Simulation summary

* C8H20Cu4N2O18P4 in P-1: r²SCAN+rVV10 formation energy per atom -0.92 eV/atom
* Ba-Mg-Ni-Ga compound BaMgNiGa<sub>2</sub> in P4/mmm: r2SCAN real dielectric function ε<sub>1</sub>(633 nm) 6.0, imaginary part of the relative permittivity at 633 nm 27
* CaV4S8 in F-43m: r2SCAN atomic volume 19.8 Å3/atom
* CsFeBr<sub>4</sub> (cesium iron bromide) in Pnma: r²SCAN+U+rVV10 energy above hull (E<sub>hull</sub>) 11 meV per atom, ρ 3.84 g/cm3
* As1 Sn1 Te3 Tl1 in P2<sub>1</sub>/m: r²SCAN+rVV10 Te 5s PDOS at E<sub>F</sub> (states/eV/Te atom) 0.004, Te 5p PDOS at E<sub>F</sub> (states/eV/Te atom) 0.14
* La4SbP2Se in P2/m: r²SCAN+rVV10 formation energy per atom -1.89 eV/atom
* SrYCuTe3 in Cmcm, holes in the valence band: HSE06 with spin–orbit coupling peak thermoelectric power factor per relaxation time at 300 K for a thermopower magnitude of 100 μV/K or more 3.3 ×10¹⁰ W/(m K² s)
* As1 Au3 Te4 in I-42m: r2SCAN D(E) averaged from about 0.2 eV below to about 0.2 eV above E<sub>F</sub> 0.408 states/eV per atom
* La-Cu-Bi compound La<sub>3</sub>Cu<sub>3</sub>Bi<sub>4</sub> in I-43d, hydrogen interstitial: r²SCAN+rVV10 with HSE06 band edges (remark: further charges may be stable) charge-state transition level (+/-) referenced to the VBM 0.49 eV, charge-state transition level (+/-) under the CBM 0.05 eV
* BaNi<sub>5</sub>InP<sub>2</sub> (barium nickel indium phosphide) in P4/mmm: r2SCAN abs(C<sub>Q</sub>) for In 4.36 MHz, maximum indium nuclear quadrupole resonance (NQR) frequency 0.727 MHz, V<sub>zz</sub>(P) 2.42 ×10²¹ V/m², P-site field-gradient asymmetry parameter 0.00
* Sc-Ni-Sn compound ScNiSn<sub>2</sub> in Cmcm: r2SCAN ħω_p 3.81 eV, rms electron group velocity at E<sub>F</sub> 4.98 ×10⁵ m/s, ρ·λ 17.6 ×10⁻¹⁶ Ω m², smallest principal plasma frequency 3.40 eV, ω<sub>p</sub>,max 4.01 eV, product of bulk resistivity and mean free path (ρ<sub>0λ</sub>) along the optimal axis 15.4 ×10⁻¹⁶ Ω m²
* Hf<sub>3</sub>TiO<sub>8</sub> (hafnium titanium oxide) in I-42m, nickel at the hafnium position, 4d site at (0, 0.5, 0.25): r²SCAN with HSE06 band edges charge-state transition level (3+/0) referenced to the VBM 1.07 eV, charge-state transition level (3+/0) under the CBM 4.09 eV, charge-state transition level (0/-) referenced to the VBM 1.19 eV, charge-state transition level (0/-) under the CBM 3.96 eV, charge-state transition level (-/2-) referenced to the VBM 2.06 eV, charge-state transition level (-/2-) under the CBM 3.10 eV
* Bi8Se3 in R-3m: r²SCAN+D4 elongation of the equilibrium morphology 1, equilibrium morphology flatness 1.98, fractional area of the dominant set of symmetry-equivalent faces on the Wulff polyhedron 48 %, area-averaged γ of the equilibrium crystal shape (ECS) 0.35 J/m^2, formation energy of a 5-nanometer particle -0.087 eV/atom, sphericity Ψ of the equilibrium particle shape 0.81
* Ag2GeSeS2 in Cmc21: r²SCAN shifted to the HSE06 gap theoretical energy difference ΔE (absorption onset minus band gap) 0.05 eV, E<sub>onset</sub> (direct absorption, α = 10/μm) 2.23 eV, direct contribution to the absorption coefficient at 589 nm 7.6 per μm, η<sub>max</sub> of an ideal 0.5 μm thick solar cell (direct transitions only) 30.5 %
* Al2 N1 P1 in Cm, uniaxially strained by -3% along [100]: r2SCAN theoretical E<sub>g</sub> 0.52 eV
* Ba3 O8 Si2 Sr1 in P-3m1: r2SCAN V<sub>zz</sub>(Sr) -6.46 ×10²¹ V/m², Sr-site field-gradient asymmetry parameter 0.00, abs(C<sub>Q</sub>) for Sr 47.6 MHz, maximum strontium nuclear quadrupole resonance (NQR) frequency 7.94 MHz, V<sub>zz</sub>(Si) -1.88 ×10²¹ V/m², Si-site field-gradient asymmetry parameter 0.00